hübnerite (WMnO₄) by PBEsol+U, on the crystal relaxed again in that, with a U of 3.9 eV on Mn and 6.2 eV on W (remark: the highest polar mode's) => zone-center TO phonon frequency 837 cm⁻¹